Simulation summary

orthorhombic Ba2Bi2Zn (Ibam), temperature: 300 K by r²SCAN+rVV10 → median free path of the heat carriers 20 nm, thermal-conductivity-weighted median phonon group velocity 1.4 km/s, median phonon lifetime (heat-carrying modes) 14 ps
triclinic C20H16Cl2N2O4Zn2 (P-1) by r²SCAN+rVV10 → bandgap pressure coefficient α_P -143 meV/GPa, calculated ∂E_g/∂(ln V) 2.08 eV, calculated a_V (lowest direct gap) 1.66 eV, incompressibility K 14.5 GPa